First-principles data

We ran r²SCAN on AlCu (P2_12_12_1) and found that its L* (CIELAB colour) is 89, its CIE 1976 a* coordinate is -1, its b* value is 1 and its metric chroma C*_ab is 1.
We ran r²SCAN on Ru4La3Ge4 (I-43m) and found that its L* (CIELAB colour) is 75, its CIE 1976 a* coordinate is 1, its b* value is 0.00 and its metric chroma C*_ab is 1.